We ran DFT (PBEsol) on B19 MoIr (+1% biaxial strain in the (001) plane) and found that its maximum distance from Ir to its first-shell neighbors is 2.782 Å and its (001) out-of-plane strain is -0.623 %.